Simulation summary

crystal & symmetry & functional & E$_{form}$ [eV per atom] \\
\hline
AlReO$_{4}$ & No. 12 & DFT (PBE) & -2.1 \\
RbLaO$_{2}$ & No. 166 & hybrid DFT (HSE06) & -2.6 \\
AgSbF$_{4}$ & No. 20 & r2SCAN+rVV10 & -2.1 \\
kotoite-type manganese orthoborate & - & r2SCAN+U & -2.4 \\
Pb2SnI2Cl4 & R-3m & r2SCAN+rVV10 & -1.1 \\
δ′-LiAl$_{3}$ & - & PET-OMat-S (machine-learned potential) & -0.1 \\
Mn2TiTcO6 & R3 & DFT (r2SCAN) & -2.3 \\
Heusler CuAuZn$_{2}$ & No. 225 & DFT (PBEsol) & -0.2 \\